First-principles data

r2SCAN with HSE06 band edges gives B on O's site in alpha-Al2O3 in R-3c (remark: further charges may be stable) a free-to-bound emission linewidth at 300 K (hole capture in charge state +1) of 0.88 eV.

r2SCAN+rVV10 with HSE06 band edges predicts that oxygen at the bismuth position in Sr2MgBiSb in No. 36 has a free-to-bound emission linewidth at 300 K (hole capture in charge state 0) of 0.33 eV.

r2SCAN+rVV10 with HSE06 band edges predicts that phosphorus at the selenium position in RbAgSe4 in No. 19 (Wyckoff position 4a (0.14, 0.36, 0.82)) has a free-to-bound emission linewidth at 300 K (hole capture in charge state -1) of 0.29 eV.

r2SCAN with HSE06 band edges gives a vacant zirconium site in ZrRhSb in No. 216 a free-to-bound emission linewidth at 300 K (hole capture in charge state -4) of 0.19 eV.

HSE06 predicts that niobium at the hafnium position in hafnium orthosilicate in No. 141 has an emission FWHM at 300 K for electron capture in charge state +1 of 0.74 eV.

r2SCAN with HSE06 band edges gives chlorine at the sulfur position in LiAg2PS4 in No. 121 an emission FWHM at 300 K for electron capture in charge state 0 of 0.53 eV.

r2SCAN+rVV10 with HSE06 band edges predicts that Al on Te's site in CuAlTe2 in I-42d (remark: further charges may be stable) has a free-to-bound emission linewidth at 300 K (hole capture in charge state -1) of 0.24 eV.

r2SCAN with HSE06 band edges gives sulfur at the fluorine position in cesium hexafluorohafnate in No. 164 (remark: further charges may be stable) a free-to-bound emission linewidth at 300 K (hole capture in charge state -1) of 0.64 eV.